First-principles data

## lutetium cobalt oxide LuCo₃O₆ in C2/m, temperature: 300
Boltzmann equation in PET-MAD, on a structure that the potential relaxed and DFT didn't results
Tr(κ_L)/3 at room temperature (BTE, ML interatomic potential): 25.42 W/m-K
largest eigenvalue of the κ_l tensor at room temperature (MLIP + BTE): 36.70 W/m-K
Boltzmann-transport lattice thermal conductivity κ_l along the poorest-conducting direction at room temperature from a machine-learned force field: 9.50 W/m-K
κ_L,max/κ_L,min at room temperature (MLIP, BTE): 3.86
Tr(κ_L)/3 of the isotope-pure crystal at room temperature from the phonon Boltzmann equation with an ML interatomic potential: 25.44 W/m-K
phonon ⟨Γ/ω⟩ at room temperature (MLIP, BTE): 0.7 %

## Na2Nb2TeS3 in P3m1, temperature: 300
Boltzmann equation in PET-MAD, on a structure that the potential relaxed and DFT didn't results
Tr(κ_L)/3 at room temperature (BTE, ML interatomic potential): 7.20 W/m-K
largest eigenvalue of the κ_l tensor at room temperature (MLIP + BTE): 10.08 W/m-K
Boltzmann-transport lattice thermal conductivity κ_l along the poorest-conducting direction at room temperature from a machine-learned force field: 1.44 W/m-K
κ_L,max/κ_L,min at room temperature (MLIP, BTE): 7.00
Tr(κ_L)/3 of the isotope-pure crystal at room temperature from the phonon Boltzmann equation with an ML interatomic potential: 7.32 W/m-K
phonon ⟨Γ/ω⟩ at room temperature (MLIP, BTE): 1.1 %

## Ce₂N₂Te in P-3m1, temperature: 300
Boltzmann equation in PET-OMat, on a structure that the potential relaxed and DFT didn't results
Tr(κ_L)/3 at room temperature (BTE, ML interatomic potential): 8.24 W/m-K
largest eigenvalue of the κ_l tensor at room temperature (MLIP + BTE): 9.32 W/m-K
Boltzmann-transport lattice thermal conductivity κ_l along the poorest-conducting direction at room temperature from a machine-learned force field: 6.10 W/m-K
κ_L,max/κ_L,min at room temperature (MLIP, BTE): 1.53
Tr(κ_L)/3 of the isotope-pure crystal at room temperature from the phonon Boltzmann equation with an ML interatomic potential: 8.59 W/m-K
phonon ⟨Γ/ω⟩ at room temperature (MLIP, BTE): 1.7 %

## PdGeS in P2₁3, temperature: 300
Boltzmann equation in PET-MAD, on a structure that the potential relaxed and DFT didn't results
Tr(κ_L)/3 at room temperature (BTE, ML interatomic potential): 17.45 W/m-K
largest eigenvalue of the κ_l tensor at room temperature (MLIP + BTE): 17.45 W/m-K
Boltzmann-transport lattice thermal conductivity κ_l along the poorest-conducting direction at room temperature from a machine-learned force field: 17.45 W/m-K
κ_L,max/κ_L,min at room temperature (MLIP, BTE): 1.00
Tr(κ_L)/3 of the isotope-pure crystal at room temperature from the phonon Boltzmann equation with an ML interatomic potential: 18.34 W/m-K
phonon ⟨Γ/ω⟩ at room temperature (MLIP, BTE): 0.5 %

## HfSeS in P-3m1, temperature: 300
Boltzmann equation in PET-MAD, on a structure that the potential relaxed and DFT didn't results
Tr(κ_L)/3 at room temperature (BTE, ML interatomic potential): 7.28 W/m-K
largest eigenvalue of the κ_l tensor at room temperature (MLIP + BTE): 10.74 W/m-K
Boltzmann-transport lattice thermal conductivity κ_l along the poorest-conducting direction at room temperature from a machine-learned force field: 0.35 W/m-K
κ_L,max/κ_L,min at room temperature (MLIP, BTE): 30.64
Tr(κ_L)/3 of the isotope-pure crystal at room temperature from the phonon Boltzmann equation with an ML interatomic potential: 7.35 W/m-K
phonon ⟨Γ/ω⟩ at room temperature (MLIP, BTE): 2.8 %

## potassium selenide K₂Se in Pnma, temperature: 300
Boltzmann equation in PET-MAD, on a structure that the potential relaxed and DFT didn't results
Tr(κ_L)/3 at room temperature (BTE, ML interatomic potential): 0.69 W/m-K
largest eigenvalue of the κ_l tensor at room temperature (MLIP + BTE): 0.72 W/m-K
Boltzmann-transport lattice thermal conductivity κ_l along the poorest-conducting direction at room temperature from a machine-learned force field: 0.66 W/m-K
κ_L,max/κ_L,min at room temperature (MLIP, BTE): 1.10
Tr(κ_L)/3 of the isotope-pure crystal at room temperature from the phonon Boltzmann equation with an ML interatomic potential: 0.69 W/m-K
phonon ⟨Γ/ω⟩ at room temperature (MLIP, BTE): 5.5 %

## Ag₂BeSiO₄ in C222, temperature: 300
Boltzmann equation in PET-MAD, on a structure that the potential relaxed and DFT didn't results
Tr(κ_L)/3 at room temperature (BTE, ML interatomic potential): 26.27 W/m-K
largest eigenvalue of the κ_l tensor at room temperature (MLIP + BTE): 34.06 W/m-K
Boltzmann-transport lattice thermal conductivity κ_l along the poorest-conducting direction at room temperature from a machine-learned force field: 11.06 W/m-K
κ_L,max/κ_L,min at room temperature (MLIP, BTE): 3.08
Tr(κ_L)/3 of the isotope-pure crystal at room temperature from the phonon Boltzmann equation with an ML interatomic potential: 26.47 W/m-K
phonon ⟨Γ/ω⟩ at room temperature (MLIP, BTE): 1.0 %

## PdSiTe in P2₁3, temperature: 300, grain: 50
Boltzmann equation in PET-MAD (on a structure that the potential relaxed and DFT didn't) results
Tr(κ_L)/3 at room temperature (BTE, ML interatomic potential): 15.50 W/m-K
largest eigenvalue of the κ_l tensor at room temperature (MLIP + BTE): 15.50 W/m-K
Boltzmann-transport lattice thermal conductivity κ_l along the poorest-conducting direction at room temperature from a machine-learned force field: 15.5 W/m-K
κ_L,max/κ_L,min at room temperature (MLIP, BTE): 1.00
Tr(κ_L)/3 of the isotope-pure crystal at room temperature from the phonon Boltzmann equation with an ML interatomic potential: 16.30 W/m-K
phonon ⟨Γ/ω⟩ at room temperature (MLIP, BTE): 0.4 %

## K₄P₂S₆ in C2/m, temperature: 300
Boltzmann equation in PET-OMAD (on a structure that the potential relaxed and DFT didn't) results
Tr(κ_L)/3 at room temperature (BTE, ML interatomic potential): 0.70 W/m-K
largest eigenvalue of the κ_l tensor at room temperature (MLIP + BTE): 0.80 W/m-K
Boltzmann-transport lattice thermal conductivity κ_l along the poorest-conducting direction at room temperature from a machine-learned force field: 0.60 W/m-K
κ_L,max/κ_L,min at room temperature (MLIP, BTE): 1.44
Tr(κ_L)/3 of the isotope-pure crystal at room temperature from the phonon Boltzmann equation with an ML interatomic potential: 0.70 W/m-K
phonon ⟨Γ/ω⟩ at room temperature (MLIP, BTE): 5.2 %

## delafossite CuInO₂ in R-3m, temperature: 300
Boltzmann equation in PET-MAD, on a structure that the potential relaxed and DFT didn't results
Tr(κ_L)/3 at room temperature (BTE, ML interatomic potential): 18.05 W/m-K
largest eigenvalue of the κ_l tensor at room temperature (MLIP + BTE): 24.88 W/m-K
Boltzmann-transport lattice thermal conductivity κ_l along the poorest-conducting direction at room temperature from a machine-learned force field: 14.63 W/m-K
κ_L,max/κ_L,min at room temperature (MLIP, BTE): 1.70
Tr(κ_L)/3 of the isotope-pure crystal at room temperature from the phonon Boltzmann equation with an ML interatomic potential: 18.43 W/m-K
phonon ⟨Γ/ω⟩ at room temperature (MLIP, BTE): 1.4 %

## OsSb2 in Pnnm, temperature: 300
Boltzmann equation in PET-MAD, on a structure that the potential relaxed and DFT didn't results
Tr(κ_L)/3 at room temperature (BTE, ML interatomic potential): 20.61 W/m-K
largest eigenvalue of the κ_l tensor at room temperature (MLIP + BTE): 23.19 W/m-K
Boltzmann-transport lattice thermal conductivity κ_l along the poorest-conducting direction at room temperature from a machine-learned force field: 18.25 W/m-K
κ_L,max/κ_L,min at room temperature (MLIP, BTE): 1.27
Tr(κ_L)/3 of the isotope-pure crystal at room temperature from the phonon Boltzmann equation with an ML interatomic potential: 21.14 W/m-K
phonon ⟨Γ/ω⟩ at room temperature (MLIP, BTE): 0.3 %

## gallium aluminum nitride GaAl₂N₃ in P3m1, temperature: 300
Boltzmann equation in PET-MAD (on a structure that the potential relaxed and DFT didn't) results
Tr(κ_L)/3 at room temperature (BTE, ML interatomic potential): 117.8 W/m-K
largest eigenvalue of the κ_l tensor at room temperature (MLIP + BTE): 145.4 W/m-K
Boltzmann-transport lattice thermal conductivity κ_l along the poorest-conducting direction at room temperature from a machine-learned force field: 62.6 W/m-K
κ_L,max/κ_L,min at room temperature (MLIP, BTE): 2.32
Tr(κ_L)/3 of the isotope-pure crystal at room temperature from the phonon Boltzmann equation with an ML interatomic potential: 123.7 W/m-K
phonon ⟨Γ/ω⟩ at room temperature (MLIP, BTE): 0.3 %